DFT results

Compound & Space group & System & Method & μ$_p$ at 600 K from AMSET [cm² V⁻¹ s⁻¹] & Hole mobility μ$_h$ at 600 K along the second-highest-mobility axis (AMSET) [cm² V⁻¹ s⁻¹] & Relative contribution of polar optical phonons to hole scattering in the pure crystal at 600 K [%] & Hole POP scattering rate at 600 K (undoped crystal) [per ps] & AMSET carrier mobility at a p-type doping level of 10¹⁹ cm⁻³ and T = 600 K [cm² V⁻¹ s⁻¹] & p-type conductivity at p = 10¹⁹ cm⁻³ and 600 K (AMSET) [S/cm] \\
\hline
Cu2 Se3 Ti1 & C222, No. 21 & temperature: 600, bands: hse06, carriers: holes, doping: 19 & AMSET without the carriers' screening of phonons (r2SCAN's bands fitted to HSE06's, with spin-orbit coupling) & 6 & 5 & 92 & 115.8 & 4 & 6 \\